Computed values

Ag1 Mg4 Pt2 (No. 166) was studied in PBEsol, where its unit cell volume (hexagonal axes) equals 373.9 Å³ and its number of atoms in the cell equals 21. Within r2SCAN, Fe3Ir4 (I4/mmm) is found to have a unit cell volume of 187.3 Å³, a number of atoms in the cell of 14 and a volume per atom of 13.38 Å³. Au1 Cl2 K1 (No. 12) was studied in PBEsol, where its unit cell volume equals 300.7 Å³ and its number of formula units Z equals 2. Ba1 H4 Pd2 (No. 139) was studied in PBEsol, where its unit cell volume equals 158.8 Å³, its number of formula units Z equals 2 and its volume per atom equals 11.34 Å³. ordered Cd0.5Hg0.5S0.5Te0.5 (No. 156) was studied in r²SCAN+SOC, where its unit cell volume equals 121.2 Å³ and its number of atoms in the cell equals 4. Within r2SCAN, Ag1 Sn2 (No. 225) is found to have a unit cell volume (12 atoms) of 305.2 Å³. Within r²SCAN+rVV10, Ag4 Ru1 (No. 166) is found to have a unit cell volume (hexagonal axes) of 242.9 Å³ and a number of atoms in the cell of 15. In4 N5 Ti1 (No. 119) was studied in PBEsol, where its unit cell volume equals 295.6 Å³ and its number of atoms in the cell equals 20. Within PBEsol, ordered Ga0.25Al0.75N (No. 9) is found to have a unit cell volume (32 atoms) of 342.3 Å³. Within PET-OMat-S+D3(BJ) (machine-learned potential), cubic perovskite CsPbBr3 is found to have a unit cell volume of 208.2 Å³, a number of atoms in the cell of 5 and a volume per atom of 41.65 Å³. Li2 O6 Te1 W1 (No. 14) was studied in MS2, where its unit cell volume equals 481.6 Å³ and its number of atoms in the cell equals 40. Within r²SCAN+rVV10, Au3 Ba2 Sb4 Zn1 (No. 115) is found to have a unit cell volume (10 atoms) of 263.0 Å³.